{"formula": "MnFeSc₂O₆", "sg": "Pmn2₁, no. 31", "xc": "r2SCAN+U", "remark": "the magnetic order is undecided", "max. atomic moment [μB]": 3.87, "μ_0M_s [T]": 0.04, "energy change from FM to the most stable non-FM ordering [meV per magnetic atom]": -136}
{"formula": "BaSr₂In₂As₄", "sg": "C2/m, no. 12", "xc": "r2SCAN+rVV10 shifted to the HSE06 gap", "refractive index at 589 nm at 33° to the c axis": 3.60, "refractive index along the b axis at 589 nm": 3.80, "589 nm refractive index along an indicatrix axis inclined at 14° to a": 3.82}
{"formula": "Sr₂STe", "sg": "P4/mmm, no. 123", "xc": "SG4", "mean atomic volume [Å3/atom]": 31.7}
{"formula": "Nb₄Mo₃Rh", "sg": "Pmmm, no. 47", "xc": "r2SCAN", "interband imaginary permittivity ε″ at 3 eV": 21, "interband imaginary permittivity ε″ at 5 eV": 19}
{"formula": "Mg₅In₄Ga₄Se₁₇", "sg": "I4̄, no. 82", "xc": "r2SCAN+rVV10", "formation energy [eV atom⁻¹]": -0.94}
{"formula": "monoclinic TiS₃(101̄)/cubic InSb(110) interface", "xc": "r2SCAN+rVV10", "ideal work of separation (W_sep) [J m-2]": 0.38, "minimum distance across the interface d_min [Å]": 2.71, "interfacial dipole energy [eV]": 0.37}
{"formula": "InGaTeSe", "sg": "R3m, no. 160", "case": "temperature: 300", "xc": "derived from AMSET without the carriers' screening of phonons (r2SCAN's bands fitted to HSE06's, with spin-orbit coupling), and from the phonons' Boltzmann equation (r2SCAN+rVV10)", "maximum figure of merit zT under electron doping at 300 K based on the computed lattice thermal conductivity": 0.06}
{"formula": "TlPa₃O₈", "sg": "P3̄m1, no. 164", "xc": "HSE06", "calculated minimum direct energy gap [eV]": 2.82}
{"formula": "MgCd2ZnSTe3", "sg": "Amm2", "xc": "PBEsol", "formation energy [eV atom⁻¹]": -0.50}
{"formula": "Y₅Ru₂Sn", "sg": "I4/mcm, no. 140", "xc": "r2SCAN", "plasma energy [eV]": 2.35, "root-mean-square Fermi velocity [×10⁵ m/s]": 2.63, "ρλ [×10⁻¹⁶ Ω m²]": 25.6, "ω_p,min [eV]": 2.22, "highest plasma frequency ω_p in any direction [eV]": 2.59, "resistivity × MFP along the best axis [×10⁻¹⁶ Ω m²]": 20.6}
{"formula": "Ca₃MgN", "sg": "Pm3̄m, no. 221", "xc": "PBEsol", "Voigt-Reuss-Hill Poisson ratio ν_VRH": 0.221, "polycrystalline longitudinal sound velocity [km/s]": 6.320, "polycrystalline transverse sound velocity [km/s]": 3.784, "Debye temperature Θ_D from the average sound velocity [K]": 430.4}
{"formula": "CaMg₄Ag₅", "sg": "P4/mmm, no. 123", "xc": "r2SCAN", "single-crystal elastic constant C11 [GPa]": 72.2, "single-crystal elastic constant C12 [GPa]": 57.6, "single-crystal elastic constant C13 [GPa]": 53.2, "single-crystal elastic constant C33 [GPa]": 89.9, "single-crystal elastic constant C44 [GPa]": 39.8, "single-crystal elastic constant C66 [GPa]": 48.8}
{"formula": "tetragonal CoPt(001)/orthorhombic Ba₃GeO(010) interface", "xc": "r2SCAN+rVV10", "minimum distance across the interface d_min [Å]": 3.14, "interfacial dipole energy [eV]": 3.28}
{"formula": "Se₂S", "sg": "C2, no. 5", "xc": "r2SCAN+rVV10 and r2SCAN", "Fröhlich coupling constant α for electrons": 0.151, "E_b (electron polaron) [meV]": 3.1, "effective mass of the electron polaron [m_e]": 0.32, "effective longitudinal optical phonon frequency [meV]": 20}
{"formula": "Cs₃B₆H₁₂S₄Br", "sg": "P6₃mc, no. 186", "xc": "r2SCAN", "energy above the hull (EAH) [meV/atom]": 0.0, "atomization energy per atom [eV atom⁻¹]": 3.69, "crystal density [g cm⁻³]": 2.73}
{"formula": "SrPdZnSi2", "sg": "I-4m2", "xc": "r2SCAN", "mean Sr Bader volume [Å³]": 17.4, "mean Pd Bader volume [Å³]": 21.0, "mean Zn Bader volume [Å³]": 15.1, "mean Si Bader volume [Å³]": 19.5}
{"formula": "(101̄1)-oriented V₂GaC surface", "sg": "P6₃/mmc, no. 194", "case": "terminated by Ga over V", "xc": "r2SCAN", "work function [eV]": 4.26}
{"formula": "ZrTe6Cl6", "sg": "Pbcm", "xc": "r2SCAN", "r2SCAN band gap without spin-orbit coupling [eV]": 1.34}
{"formula": "BaAuSn", "sg": "P6₃/mmc, no. 194", "case": "-0.75% biaxial strain in the (11-20) plane", "xc": "r2SCAN", "lowest ω_opt(Γ) (< 0 if imaginary) [cm-1]": 38.34}
{"formula": "BaSn3O4", "sg": "P-62c", "case": "(21-30) surface, ending in Sn over Sn, SnO2 (out of Sn2O2) and 2 O, from the bulk band edges", "xc": "HSE06", "CBM depth below vacuum [eV]": 2.75}
{"formula": "RbGdW2O8", "sg": "C2/c", "case": "at 300 K", "xc": "r2SCAN", "κ_lat (a axis) [W/(m K)]": 2.6, "lattice thermal conductivity along the b axis [W/(m K)]": 2.5, "lattice thermal conductivity along the c axis [W/(m K)]": 3.4}
{"formula": "LaYAg₂Sb₄", "sg": "P4mm, no. 99", "xc": "r2SCAN+rVV10", "interband imaginary permittivity ε″ at 0.5 eV": 27, "interband imaginary permittivity ε″ at 0.75 eV": 17, "interband imaginary permittivity ε″ at 1 eV": 13, "interband imaginary permittivity ε″ at 1.25 eV": 12, "interband imaginary permittivity ε″ at 1.5 eV": 16, "interband imaginary permittivity ε″ at 2 eV": 14}
{"formula": "NbZrCN", "sg": "R3m, no. 160", "xc": "PBEsol", "remark": "without LO-TO splitting", "highest optical phonon frequency at Γ [cm-1]": 627}
{"formula": "FrCa(CO₃)F", "sg": "P6̄2m, no. 189", "xc": "r2SCAN", "electron effective mass m_n* (density of states) [m_e]": 0.49, "effective density of states in the conduction band at 300 K [per cm³]": 8.7e+18, "E_CB2 − E_CB1 [eV]": 0.63, "m_h [m_e]": 7.8, "m*_DOS,h [m_e]": 6.0, "effective valence band density of states (300 K) [per cm³]": 3.7e+20}